| crystal | symmetry | theory | result |
|---|---|---|---|
| SrPbNd4O8 | Amm2 | GGA-PBE | conventional cell volume 469.6 Å³; number of formula units Z 2 |
| Sc6ZrTiO2 | Cm | MACE-MPA-0 (machine-learned potential) | volume of the conventional unit cell 371.6 Å³; number of atoms in the cell 20; volume per atom 18.58 Å³ |
| FeCo2Ni9 | P4/mmm | optPBE-vdW | conventional cell volume (12 atoms) 132.4 Å³ |
| SnWTe8 | P422 | optB88-vdW | unit cell volume (10 atoms) 360.1 Å³; volume per atom 36.01 Å³ |
| HfIrIn | P-62m | r²SCAN | unit-cell volume (9 atoms) 166.6 Å³ |
| Fe4Ni15Sn | P4/m | r²SCAN | unit cell volume (20 atoms) 224.4 Å³ |
| ZnTlInSnP4 | I-4 | MACE-MPA-0 (machine-learned potential) | unit cell volume (16 atoms) 403.8 Å³ |
| Ra2AgO3 | Immm | r²SCAN | unit-cell volume (Z = 2) 235.3 Å³ |
| Ca2GaSnN3 | Pnma | r²SCAN | unit cell volume 415.5 Å³; number of atoms in the cell 28 |
| Mg4SSe2Te | Cm | GGA-PBEsol | unit cell volume (16 atoms) 428.1 Å³ |
| CsMg5ZnAl5Te14 | P1 | r²SCAN | unit cell volume 881.7 Å³; number of formula units Z 1 |
| BP | P-3m1 | r²SCAN | cell volume V 140.3 Å³; number of formula units Z 6 |
| Cu2MnZrO4 | Amm2 | GGA-PBEsol | unit cell volume 200.0 Å³; number of formula units Z 2 |
| HfFeIrIn | F-43m | HSE | unit cell volume 255.6 Å³; number of formula units Z 4 |
| orthorhombic CaCl2 | Pnnm | r2SCAN+D3 | cell volume 164.5 Å³; number of atoms in the cell 6 |
| FeRuI6 | P-31m | r2SCAN+U | unit cell volume (Z = 1) 302.5 Å³ |
| SrCaPd2Ga2 | P-3m1 | r2SCAN+SOC | volume of the conventional unit cell 135.7 Å³; number of formula units Z 1 |
| SrV13O18 | P1 | r2SCAN+U | volume of the conventional unit cell 340.8 Å³; number of formula units Z 1 |
| Ca2CdTeO6 | R3 | GGA-PBEsol | cell volume V (hexagonal axes, 30 atoms) 394.9 Å³ |
| NaLaSi4 | Pmmm | GGA-PBE | unit cell volume 129.7 Å³; number of atoms in the cell 6 |
| Ca3Sc8Ga3S16 | R-3m | r2SCAN+rVV10 | unit cell volume (hexagonal axes) 1921 Å³; number of atoms in the cell 90; volume per atom 21.34 Å³ |
| Er2TiS5 | Pbam | r2SCAN+rVV10 | volume of the conventional unit cell 307.7 Å³; number of atoms in the cell 16 |
| ZrSiCSn | P3m1 | r²SCAN | cell volume 153.5 Å³; number of atoms in the cell 8 |
| Ca2Pd2ZnGa | Ibam | r²SCAN | cell volume (Z = 4) 507.1 Å³ |